[r2SCAN meta-GGA] intermetallic La₆FeIn₂ (No. 189): volume of the unit cell (Z = 1) = 287.8 Å³, volume per atom = 31.98 Å³